Calculated properties

According to r2SCAN+rVV10, orthorhombic UTeI [Pmmn, #59] has an electrons per atom (filled shells, U 6d) of 2.0, an electrons per atom (filled shells, U 5f) of 3.2, a band centre from the valence band top (filled shells, U 5f) of -0.27 eV, an electrons per atom (filled shells, Te 5s) of 1.6, a band centre from the valence band top (filled shells, Te 5s) of -11.22 eV and an electrons per atom (filled shells, Te 5p) of 4.4. According to r2SCAN, tetragonal CrIr2Pt [P4/mmm, #123] has an electrons per atom (filled shells, Cr 3d) of 5.0, a band centre from the Fermi level (filled shells, Cr 3d) of -2.45 eV, an electrons per atom (filled shells, Ir 5d) of 7.9, a band centre from the Fermi level (filled shells, Ir 5d) of -3.52 eV, an electrons per atom (filled shells, Pt 5d) of 8.8 and a band centre from the Fermi level (filled shells, Pt 5d) of -4.53 eV. According to r2SCAN, hexagonal Pt2GaSb [P-6m2, #187] has an electrons per atom (filled shells, Pt 5d) of 9.0, a band centre from the Fermi level (filled shells, Pt 5d) of -3.92 eV, an electrons per atom (filled shells, Ga 4s) of 1.3, a band centre from the Fermi level (filled shells, Ga 4s) of -6.74 eV, an electrons per atom (filled shells, Ga 4p) of 2.0 and a band centre from the Fermi level (filled shells, Ga 4p) of -3.84 eV. At the r2SCAN level, orthorhombic Ni3Cu [Pmmm, #47] shows an electrons per atom (filled shells, Ni 3d) of 8.8, a band centre from the Fermi level (filled shells, Ni 3d) of -2.13 eV, an electrons per atom (filled shells, Cu 3d) of 9.7 and a band centre from the Fermi level (filled shells, Cu 3d) of -3.10 eV. At the r2SCAN+rVV10 level, C17H13N3OS [P21/m] shows an electrons per atom (filled shells, C 2p) of 2.6, a band centre from the valence band top (filled shells, C 2p) of -5.76 eV, an electrons per atom (filled shells, H 1s) of 0.6, a band centre from the valence band top (filled shells, H 1s) of -6.17 eV, an electrons per atom (filled shells, O 2p) of 4.0 and a band centre from the valence band top (filled shells, O 2p) of -5.70 eV. According to r2SCAN, TiTa8Nb2 [C2/m] has an electrons per atom (filled shells, Ti 3d) of 2.8, a band centre from the Fermi level (filled shells, Ti 3d) of -1.19 eV, an electrons per atom (filled shells, Ta 5d) of 4.0, a band centre from the Fermi level (filled shells, Ta 5d) of -1.69 eV, an electrons per atom (filled shells, Nb 4d) of 4.3 and a band centre from the Fermi level (filled shells, Nb 4d) of -1.71 eV. At the r2SCAN+rVV10 level, orthorhombic ordered InAs0.25P0.75 [Amm2, #38] shows an electrons per atom (filled shells, In 5s) of 1.0, a band centre from the valence band top (filled shells, In 5s) of -6.04 eV, an electrons per atom (filled shells, In 5p) of 1.7, an electrons per atom (filled shells, As 4s) of 1.5, a band centre from the valence band top (filled shells, As 4s) of -10.52 eV and an electrons per atom (filled shells, As 4p) of 3.8. According to r2SCAN, tetragonal ordered ZnGe0.5Si0.5P2 [I-4, #82] has an electrons per atom (filled shells, P 3p) of 4.1 and a band centre from the valence band top (filled shells, P 3p) of -3.16 eV. According to r2SCAN+rVV10, monoclinic C8H9NO3 [P21, #4] has an electrons per atom (filled shells, N 2p) of 3.5 and a band centre from the valence band top (filled shells, N 2p) of -3.62 eV. At the r2SCAN+U level, orthorhombic CsSrVF6 [Imma, #74] shows an electrons per atom (filled shells, Cs 5p) of 6.0, a band centre from the valence band top (filled shells, Cs 5p) of -7.07 eV, an electrons per atom (filled shells, V 3d) of 2.9, a band centre from the valence band top (filled shells, V 3d) of -2.22 eV, an electrons per atom (filled shells, F 2p) of 5.7 and a band centre from the valence band top (filled shells, F 2p) of -4.31 eV. At the r2SCAN+rVV10 level, orthorhombic AgGa4S7 [Pmn21, #31] shows an electrons per atom (filled shells, Ag 4d) of 9.8, a band centre from the valence band top (filled shells, Ag 4d) of -2.90 eV, an electrons per atom (filled shells, Ga 4s) of 1.0, a band centre from the valence band top (filled shells, Ga 4s) of -7.59 eV, an electrons per atom (filled shells, Ga 4p) of 1.7 and an electrons per atom (filled shells, S 3p) of 4.6. According to r2SCAN, tetragonal ScCrPd14 [P4/mmm, #123] has an electrons per atom (filled shells, Sc 3d) of 1.7, a band centre from the Fermi level (filled shells, Sc 3d) of -2.76 eV, an electrons per atom (filled shells, Cr 3d) of 4.8, a band centre from the Fermi level (filled shells, Cr 3d) of -1.78 eV, an electrons per atom (filled shells, Pd 4d) of 9.3 and a band centre from the Fermi level (filled shells, Pd 4d) of -2.59 eV.